At the PET-OMAD-S (machine-learned potential) level, KLiS (space group P4/nmm) shows an absolute entropy at 298.15 K of 88.23 J/(mol K).
At the r²SCAN level, Sc5Ni2Sn (space group I4/mcm) shows an energy above the ground-state hull of 31 meV atom⁻¹, a cohesive energy of 4.56 eV/atom, a DOS(E$_{F}$) of 1.04 per eV per atom, a Sommerfeld parameter γ from the bare DOS at E$_{F}$ of 19.68 mJ/(mol K²), a ρ$_{calc}$ of 4.76 g cm⁻³ and a heat of formation with spin-orbit effects included of -0.475 eV/atom.